Simulation summary

HSE12 run on Ga2Al2NP3 (P3m1) finished: calculated direct band gap = 1.161 eV, reciprocal of the direction-averaged inverse hole effective mass = 0.336 m_e
HSE06 hybrid DFT run on Sb4Se3S3 (Pmc2_1), selenium-on-antimony antisite, site 2b at 0.5 0.21 0.62 finished: charge-state transition level (+1/−1) referenced to the VBM = 0.79 eV, charge-state transition level (+1/−1) under the CBM = 0.70 eV